Calculated properties

Formula, Space group, Case, Theory, Remark, Result
alarsite (AlAsO4), -, "chlorine at the oxygen position, 6c site (0.12, 0.71, 0.79)", r²SCAN with HSE06 band edges, -, "0–0 transition energy for hole capture starting from charge state -1 4.03 eV; Franck-Condon shift dFC for capture of a hole by a center of charge -1 1.11 eV; average phonon energy for hole capture in charge state -1 64 meV; classical activation barrier to radiationless hole capture at a centre of charge -1 1.93 eV; photoluminescence peak energy for radiative recombination of a valence-band hole with the defect in charge state -1 2.92 eV; spectral width of the emission at room temperature (h⁺ capture, initial q = -1) 0.68 eV"
GaZn3Rh, P2_13, -, r2SCAN meta-GGA, -, electric field gradient Vzz at Rh 0.18 ×10²¹ V/m²; asymmetry parameter η of the Rh EFG tensor 0.00; electric field gradient Vzz at Zn 4.68 ×10²¹ V/m²; asymmetry parameter η of the Zn EFG tensor 0.83; absolute value of the nuclear quadrupole coupling constant of zinc 13.8 MHz; max. NQR freq. (Zn) 3.75 MHz
NiPd2, Immm, "double counting: fixed, bands: pbesol, kelvin: 600", "PBEsol+DMFT at 600 K with a fixed double counting, paramagnetic", -, paramagnetic DMFT band gap 0.0 eV; effective mass enhancement from dynamical mean-field theory 2.00; coefficient of the T-linear electronic heat capacity per formula unit in DMFT 33.8 mJ/(mol K²); maximum persistent local magnetic moment along one axis in the paramagnetic state (DMFT) 0.70 μB; largest instantaneous local magnetic moment along one axis from DMFT 1.07 μB
TlGaTe2, I4/mcm, "temperature: 300, grain: 20, mass of: Tl, mass: 23.0", "Boltzmann equation in r²SCAN, with Tl's mass set to 23", -, "mean fractional linewidth ⟨Γ/ω⟩ at room temperature from the phonon BTE (r2SCAN, one element assigned a different mass) 17.05 %"
KRbH2Br4, I422, -, r²SCAN+rVV10, -, energy above hull (E_hull) 3 meV atom⁻¹; crystal binding energy relative to isolated atoms 2.70 eV/atom; volumetric mass density 3.30 g/cc
V2TiPbO8, Cc, -, r2SCAN meta-GGA, -, occupation n_6s per Pb atom 1.9; occupied Pb 6s band centre relative to the VBM -5.01 eV; occupation n_6p per Pb atom 0.7; occupied Pb 6p band centre relative to the VBM -3.04 eV; occupation n_3d per Ti atom 1.9; occupied Ti 3d band centre relative to the VBM -3.46 eV
Sc2Ti2Sn2O, I4/mmm, -, r2SCAN meta-GGA, -, DOS at EF 0.55 per eV per atom
AlCsS2, C2/c, +0.8% [010] uniaxial strain, r2SCAN meta-GGA, -, strain energy per atom 0.114 meV atom⁻¹; uniaxial stress σ (positive in tension) 0.147 GPa
Ho3GaO6, Cmc21, at 300 K, r2SCAN meta-GGA, -, a-axis lattice thermal conductivity 5.6 W/(m·K); phonon thermal conductivity along b 4.8 W/(m·K); c-axis lattice thermal conductivity 7.5 W/(m·K)
VGaIn2O6, R3, -, r²SCAN+U, -, electric field gradient Vzz at Ga 1.47 ×10²¹ V/m²; asymmetry parameter η of the Ga EFG tensor 0.00; absolute value of the nuclear quadrupole coupling constant of gallium 6.09 MHz; max. NQR freq. (Ga) 3.05 MHz; electric field gradient Vzz at V 8.43 ×10²¹ V/m²; asymmetry parameter η of the V EFG tensor 0.01
film of TbAs(100) (Fm-3m) on Sc5Ge3(10-10) (P6_3/mcm), -, -, r²SCAN+rVV10, -, work per unit area to separate the interface into two free surfaces 1.82 J/m²; minimum interfacial distance 2.69 Å; work function difference (film minus the substrate) 0.83 eV
M-type TaLuO4, -, interstitial tantalum, r²SCAN with HSE06 band edges, -, N_unpaired (q = +5) 0.00; N_unpaired (q = +3) 0.00; N_unpaired (q = +2) 1; N_unpaired (q = +1) 0.00; N_unpaired (q = 0) 1; N_unpaired (q = -1) 0.00
PdNi2Ge4, R-3m, -, r2SCAN meta-GGA, -, DOS at EF 0.30 per eV per atom
CuAlTe2, Pm, -, r²SCAN+D3(BJ), -, mean atomic volume 26.2 Å³ per atom
BaSiN2, Cmce, interstitial silicon, r²SCAN with HSE06 band edges, further charges may be stable, (1+/0) thermodynamic transition level above the valence band edge 2.58 eV; donor ionization energy (1+/0) 1.54 eV
non-crystalline (ZnO)0.582(Ga2O3)0.227(In2O3)0.191, -, -, r²SCAN+rVV10, a learned potential made the glass; this method failed its lab check; its conductivities tend to be low, thermal conductivity at 600 K from Allen-Feldman theory 0.860 W/(m·K)